Simulation summary

## BaCaYSbO₆ (F4̄3m, cubic)
r2SCAN meta-GGA results
volume of the unit cell (Z = 4): 579.6 Å³

## HfMoC2 (R-3m)
SevenNet-l3i5 (machine-learned potential) results
cell volume V (hexagonal axes): 137.0 Å³
number of atoms in the cell: 12

## NaLi₃MoO₅ (P1̄, triclinic)
r2SCAN meta-GGA results
volume of the unit cell: 194.0 Å³
number of formula units Z: 2
volume per atom: 9.700 Å³

## BaAu₂Si₂ (I4/mmm, tetragonal)
HISS+SOC results
cell volume V: 208.6 Å³
number of formula units Z: 2

## B3 beryllium telluride
MS1 results
unit-cell volume (8 atoms): 180.4 Å³

## IrGe (P6₃/mmc, hexagonal)
optB88-vdW results
unit cell volume: 67.27 Å³
number of formula units Z: 2

## Li₂Ba₂CeO₅ (C2/m, monoclinic)
r2SCAN meta-GGA results
volume of the conventional unit cell (Z = 2): 301.0 Å³

## LiLuNiGe (F4̄3m, cubic)
r2SCAN meta-GGA results
conventional cell volume: 234.3 Å³
number of atoms in the cell: 16